Calculated properties

X2-Sc₂SiO₅ in C2/c, monoclinic
functional: hybrid DFT (HSE06)
κph(300 K) along a from HSE06 Boltzmann transport calculations: 3.49 W/m-K
b-axis lattice thermal conductivity at 300 K (HSE06, phonon BTE): 2.85 W/m-K
lattice thermal conductivity along the c axis at 300 K (BTE, HSE06): 3.08 W/m-K
MFP below which phonons contribute 50% of κ_lat at 300 K (HSE06, BTE): 17.0 nm
mean phonon thermal conductivity κph at 300 K for isotopically pure material (Boltzmann transport, HSE06): 3.09 W/m-K
proportion of heat-carrying phonon scattering due to 4-phonon interactions at 300 K (Peierls-Boltzmann equation, HSE06 hybrid functional): 12.8 %
observed: thermal conductivity = 7.5 W/(m K) (monoclinic C2/c, single crystal, 303 K, undoped)